[r2SCAN] tetragonal La4 Mg2 O12 Ru1 Sr2 in I4/mmm, tetragonal: energy above hull (E_hull) = 51 meV atom⁻¹, cohesive energy per atom = 6.06 eV/atom, D(EF) = 0.06 per eV per atom, band value of the electronic specific heat coefficient = 3.1 mJ/(mol K²), ρ_calc = 6.25 g/cc
[r2SCAN] monoclinic Ni2 Pt1 Rh6 in C2/m, monoclinic: energy above hull (E_hull) = 45 meV atom⁻¹, cohesive energy per atom = 5.28 eV/atom, D(EF) = 1.28 per eV per atom, band value of the electronic specific heat coefficient = 27.18 mJ/(mol K²), ρ_calc = 12.85 g/cc, heat of formation with spin-orbit effects included = 0.010 eV/atom
[r²SCAN+rVV10] hexagonal Ag1 Ba4 Rh2 Zn1 in P-6m2, hexagonal: energy above hull (E_hull) = 52 meV atom⁻¹, cohesive energy per atom = 3.40 eV/atom, D(EF) = 0.69 per eV per atom, band value of the electronic specific heat coefficient = 13.12 mJ/(mol K²), ρ_calc = 5.17 g/cc
[r2SCAN] monoclinic Fe4 Sb3 in C2/m, monoclinic: energy above hull (E_hull) = 102 meV atom⁻¹, cohesive energy per atom = 3.65 eV/atom, D(EF) = 0.45 per eV per atom, band value of the electronic specific heat coefficient = 7.49 mJ/(mol K²), ρ_calc = 7.85 g/cc, heat of formation with spin-orbit effects included = 0.105 eV/atom
[r2SCAN] monoclinic Ag1 Ga3 Y2 in Cm, monoclinic: energy above hull (E_hull) = 30 meV atom⁻¹, cohesive energy per atom = 3.91 eV/atom, D(EF) = 0.44 per eV per atom, band value of the electronic specific heat coefficient = 6.18 mJ/(mol K²), ρ_calc = 6.66 g/cc
[r2SCAN] Ti6RhAs2 in P-62m: energy above hull (E_hull) = 62 meV atom⁻¹, cohesive energy per atom = 5.15 eV/atom, D(EF) = 0.78 per eV per atom, band value of the electronic specific heat coefficient = 16.47 mJ/(mol K²), ρ_calc = 6.21 g/cc
[r2SCAN] tetragonal Ag1 Ba4 in I4/m, tetragonal: energy above hull (E_hull) = 14 meV atom⁻¹, cohesive energy per atom = 2.30 eV/atom, D(EF) = 0.88 per eV per atom, band value of the electronic specific heat coefficient = 10.35 mJ/(mol K²), ρ_calc = 4.20 g/cc
[r2SCAN] tetragonal Sc1 Sn2 in I41/amd, tetragonal: energy above hull (E_hull) = 0.0 meV atom⁻¹, cohesive energy per atom = 3.99 eV/atom, D(EF) = 0.47 per eV per atom, band value of the electronic specific heat coefficient = 3.36 mJ/(mol K²), ρ_calc = 6.64 g/cc, heat of formation with spin-orbit effects included = -0.473 eV/atom
[r2SCAN] orthorhombic Cr2 Ga1 S8 Ti2 in Imm2, orthorhombic: energy above hull (E_hull) = 0.0 meV atom⁻¹, cohesive energy per atom = 4.53 eV/atom, D(EF) = 0.06 per eV per atom, band value of the electronic specific heat coefficient = 1.8 mJ/(mol K²), ρ_calc = 3.56 g/cc
[r²SCAN+rVV10] PdAuTe3 in P21/m: energy above hull (E_hull) = 112 meV atom⁻¹, cohesive energy per atom = 3.28 eV/atom, D(EF) = 0.35 per eV per atom, band value of the electronic specific heat coefficient = 4.10 mJ/(mol K²), ρ_calc = 8.73 g/cc, heat of formation with spin-orbit effects included = -0.125 eV/atom
[r2SCAN] Y3AgAl3Sn2 in P-62m: energy above hull (E_hull) = 36 meV atom⁻¹, cohesive energy per atom = 4.20 eV/atom, D(EF) = 0.38 per eV per atom, band value of the electronic specific heat coefficient = 8.01 mJ/(mol K²), ρ_calc = 5.68 g/cc, heat of formation with spin-orbit effects included = -0.588 eV/atom
[r2SCAN] tetragonal B1 In1 Ti2 Zr1 in P4/mmm, tetragonal: energy above hull (E_hull) = 73 meV atom⁻¹, cohesive energy per atom = 5.19 eV/atom, D(EF) = 0.27 per eV per atom, band value of the electronic specific heat coefficient = 3.15 mJ/(mol K²), ρ_calc = 5.91 g/cc